Simulation summary

rev-vdW-DF2 predicts that monoclinic As2Se2S (space group C2/m, #12) has a cell volume of 464.6 Å³ and a number of atoms in the cell of 20.

r2SCAN predicts that orthorhombic MnLaO3 (space group Imma, #74) has a unit cell volume (Z = 4) of 239.6 Å³.

HSE06+D3 predicts that CO2-III (space group Cmce) (remark: doubtful: two programs disagree under rVV10) has a volume of the conventional unit cell of 182.1 Å³, a number of atoms in the cell of 12 and a volume per atom of 15.18 Å³.

PBE+D3(BJ) predicts that rhombohedral Bi2Te3 (space group R-3m, #166) has a unit cell volume (hexagonal axes, 15 atoms) of 504.9 Å³.

SevenNet-l3i5 (machine-learned potential) gives monoclinic BiSbTe3 (space group Cc, #9) a unit-cell volume of 711.9 Å³, a number of atoms in the cell of 20 and a volume per atom of 35.60 Å³.

PBEsol gives monoclinic RuGe2 (space group C2/m, #12) a cell volume of 183.9 Å³ and a number of atoms in the cell of 12.

r2SCAN predicts that orthorhombic Be3LaAs3 (space group Pnma, #62) has a conventional cell volume (28 atoms) of 504.3 Å³ and a volume per atom of 18.01 Å³.

PBEsol gives orthorhombic ordered PtGe0.5Si0.5 (space group Pmc2_1, #26) a unit cell volume (8 atoms) of 124.7 Å³ and a volume per atom of 15.59 Å³.